Calculated properties

When the $\mathrm{B_{O}}$ defect in tetragonal barium titanium oxide (direct coordinates 0.5 0 0.52, Wyckoff symbol 2c) is calculated with DD-RSH-CAM (remark: By its imaginary polar vibration the perfect crystal would distort at 0 K, and these numbers are for the undistorted form), the triple acceptor level (2-/3-) above E$_v$ is 4.12 eV and the triple acceptor level (2-/3-) below E$_c$ is 0.22 eV.

When monoclinic Sc$_2$Pt$_2$GeSi$_3$ [No. 8] is calculated with r2SCAN, the D(E$_F$) is 0.25 per eV per atom.